[SevenNet-l3i5 (machine-learned potential)] B2 NbRu: unit-cell volume = 32.36 Å³, number of atoms in the cell = 2, volume per atom = 16.18 Å³
[r2SCAN+rVV10] In5BiSe (space group P21/m): unit-cell volume (56 atoms) = 1585 Å³
[r2SCAN] ZnTa2O6 (zinc tantalate) (space group P42/mnm): unit-cell volume = 206.5 Å³, number of atoms in the cell = 18, volume per atom = 11.47 Å³
[LDA] SrCoHgGa2 (space group P4/mmm): unit-cell volume (5 atoms) = 101.3 Å³
[WC] Y3InAs2Br6 (space group Fmmm): unit-cell volume (48 atoms) = 1447 Å³
[r2SCAN+D3(BJ)-ATM] TaPd5Si (space group P4/mmm): unit-cell volume (7 atoms) = 105.9 Å³, volume per atom = 15.12 Å³
[PET-OMat-S (machine-learned potential)] CaSnPbCl6 (space group P312): unit-cell volume (Z = 1) = 278.7 Å³, volume per atom = 30.96 Å³
[r2SCANh] gahnite (zinc aluminate): unit-cell volume = 523.6 Å³, number of formula units Z = 8
[LAK] Pb4Se2STe (space group Cmmm): unit-cell volume = 510.9 Å³, number of formula units Z = 2
[HSE06+D3] CdN3 (space group P21/c): unit-cell volume = 246.9 Å³, number of formula units Z = 4
[r2SCAN] GdMgSn (space group I4/mmm): unit-cell volume = 312.6 Å³, number of atoms in the cell = 12
[PBE+U] Pb2NiB2O6 (space group P21/c): unit-cell volume = 295.0 Å³, number of formula units Z = 2, volume per atom = 13.41 Å³